DFT results

ThTlInF₆ (No. 174), biaxially strained by -1.5% in the (0001) plane
functional: r²SCAN
minimum optical phonon frequency ω_min at the Γ point (imaginary modes negative): 14.38 cm^-1
orientationally averaged electronic relative permittivity εr,∞: 3.384
polarization-averaged long-wavelength refractive index: 1.839

Ti₃Rh (No. 223)
functional: GGA-PBEsol
minimum optical phonon frequency ω_min at the Γ point (imaginary modes negative): 111.8 cm^-1

Sc₂InAl₂N₅ (No. 166), biaxially strained by -1.2% in the (0001) plane
functional: GGA-PBEsol
minimum optical phonon frequency ω_min at the Γ point (imaginary modes negative): 100.8 cm^-1
mean κ_lat (T = 300 K): 14.06 W/(m·K)
lattice thermal conductivity perpendicular to the c axis at 300 K: 17.39 W/(m·K)
κL along the c axis at 300 K: 7.401 W/(m·K)
mean κ_lat of the monoisotopic crystal at T = 300 K: 14.07 W/(m·K)

Ga2O3 (Pbcn), -2% uniaxial strain along [001]
functional: GGA-PBEsol
minimum optical phonon frequency ω_min at the Γ point (imaginary modes negative): 134.3 cm^-1

Nb₃Ru₄Cu (No. 139)
functional: GGA-PBEsol
minimum optical phonon frequency ω_min at the Γ point (imaginary modes negative): 81.04 cm^-1

L12 TiPt₃, at p = 12 GPa
functional: r²SCAN
minimum optical phonon frequency ω_min at the Γ point (imaginary modes negative): 113.8 cm^-1

RuIrNi₂Si₈ (No. 123)
functional: PET-OMat-S (machine-learned potential)
minimum optical phonon frequency ω_min at the Γ point (imaginary modes negative): 109.1 cm^-1

HfZrSnS6 (R3), at 1 GPa
functional: r2SCAN+D3(BJ)
minimum optical phonon frequency ω_min at the Γ point (imaginary modes negative): 50.13 cm^-1